compound & space group & case & measured & method & result \\
\hline
CsPbLuF$_{6}$ & P-1 & - & - & DFT-PBE & density 6.59 g/cm³; cohesive energy 4.81 eV/atom \\
MoIrSi & Pnma & - & - & DFT-r2SCAN & net magnetic moment μ 0.0 μ_B/atom \\
La$_{4}$BiSbO$_{4}$ & P4/nmm & (2,2) superlattice & - & DFT-r2SCAN & E$_{form}$ -3.0 eV/atom \\
MnSbO$_{4}$ & I4$_{1}$md & - & - & DFT (LDA) & E$_{form}$ -1.8 eV/atom \\
BiSbBr$_{6}$ & C2 & sheet, 2L & - & vdW-DF-cx & cleavage energy E$_{cl}$ 0.2 J/m^2 \\
LuAuSe$_{2}$ & Pnma & - & - & DFT-HSE06 & calculated band gap 1.9 eV \\
FePt2Pd & P4/mmm & on the lattice of FePt2Ni & - & DFT-r2SCAN & softest optical mode frequency at q = 0 (negative if unstable) 129.5 1/cm \\
NaPd$_{2}$AlO$_{6}$ & Cm & - & - & r2SCAN+rVV10 & density 4.70 g/cm³; energy above the convex hull of competing phases 12 meV atom⁻¹; cohesive energy 4.54 eV/atom \\
Cd$_{4}$Zn$_{2}$S$_{3}$Se$_{3}$ & P3m1 & (0001) plane strained biaxially by +1.5% & - & HSE06@PBE & calculated band gap 1.5 eV \\
zinc blende magnesium monosulfide & - & - & MgS (niningerite, Fm-3m): formation enthalpy = -348 kJ/mol (298.15 K) & r2SCANh & E$_{form}$ -1.7 eV/atom \\
Al2SbAsO6 & R3 & - & - & DFT-HSE06 & calculated band gap 4.5 eV \\
Na$_{2}$MgH$_{4}$ & I4/mmm & start: r²SCAN & - & GW (G0W0@r2SCAN) & calculated band gap 6.2 eV \\